AlLaSi (I41md, No. 109) by r2SCAN -> shear modulus 58.7 GPa, Young's modulus 142 GPa, Poisson ratio 0.21, density 4.67 g/cm³, hydrostatic bulk modulus 80.7 GPa, universal anisotropy index 0.32
BaPbLa2Ga2O8 (P21), temperature: 300 by HSE06 -> lattice thermal conductivity in HSE06 at 300 K in the best direction 1.22 W/(m K), mean lattice thermal conductivity with one isotope of each element at 300 K by the Boltzmann equation in HSE06 1.16 W/(m K), share of the heat-carrying phonons' scattering that is by four-phonon collisions at 300 K by the Boltzmann equation in HSE06 14.2 %, free path beyond which half of the heat is carried at 300 K by the Boltzmann equation in HSE06 16.2 nm, lattice thermal conductivity along a at 300 K by the Boltzmann equation in HSE06 1.21 W/(m K), lattice thermal conductivity along b at 300 K by the Boltzmann equation in HSE06 1.19 W/(m K)
CrAg2CaF8 (P2/m, No. 10) by r²SCAN+U -> elastic constant (C11) 27.3 GPa, elastic constant (C12) 27.3 GPa, elastic constant (C13) 25.9 GPa, elastic constant (C22) 129 GPa, elastic constant (C23) 33.6 GPa, elastic constant (C33) 61.5 GPa
ordered Mg0.125Cd0.875Te (F-43m, No. 216), Mg-site Li (LiMg), Δμ at the growth limit of lowest defect ΔH_f by r²SCAN+rVV10 with HSE06 band edges -> formation energy with Fermi level at valence band top (charge +1) 1.25 eV, formation energy with Fermi level at valence band top (charge 0) 0.99 eV, formation energy with Fermi level at valence band top (charge -1) 1.08 eV
Ba5B3O9Br (C2221, No. 20) by r2SCAN -> electron Frohlich coupling 3.58, electron polaron binding 145 meV, electron polaron mass 1.3 m_e, hole Frohlich coupling 8.60, mean longitudinal polar phonon 39 meV
gallium vanadate (I-4, No. 82) by PBEsol -> lattice constant a 5.505 Å, lattice constant c 8.065 Å, density 2.509 g/cm³, mean distance to the nearest neighbour 1.722 Å
GdCs3F6 (I4/m, No. 87) by r2SCAN -> effective density of valence states at 300 K 2.7e+21 per cm³, distance to the next valence band of its spin 0.00 eV, distance to the valence top of the other spin 0.79 eV
KH3S2O8(0 1 1) surface (P21/c, No. 14), terminated by 2 O over H by r2SCAN -> tensile surface stress averaged over directions 0.0 N/m